Simulation summary

VRe in Imma was studied in r²SCAN, where its mean atomic volume equals 14 A^3/atom.
Within r²SCAN, monoclinic LiSrAsS3 in P21/c is found to have a mean atomic volume of 24 A^3/atom.
Within r2SCAN+rVV10, orthorhombic BaCaCdP2 in Cmc21 is found to have a mean atomic volume of 26 A^3/atom.
triclinic KGaSnSeS3 in P1 was studied in LDA, where its mean atomic volume equals 26 A^3/atom.